DFT-r2SCAN run on BiLa3O3 (space group C2/m), at 600 K finished: median mean free path of heat-carrying phonons = 13 nm, median group velocity of heat-carrying phonons = 2.0 km/s, median τ of heat-carrying phonons = 6.1 ps
DFT-r2SCAN run on Au3Cu2 (space group Immm) finished: atomic volume = 15.2 Å³/atom
r²SCAN+D3(BJ) run on ZrSnS2Te2 (space group P-3m1), neutral Te vacancy, 24-atom cell, from the pure elements finished: energy of formation = 0.47 eV
HSE06 with spin–orbit coupling run on Bi3AsSe3 (space group P21/m), holes finished: Seebeck coefficient S at T = 300 K and doping concentration 1e+18 cm⁻³ = 110 μV/K, Seebeck coefficient S at T = 300 K and doping concentration 1e+19 cm⁻³ = 156 μV/K, Seebeck coefficient S at T = 300 K and doping concentration 1e+20 cm⁻³ = 72 μV/K, Seebeck coefficient S at T = 300 K and doping concentration 1e+21 cm⁻³ = 36 μV/K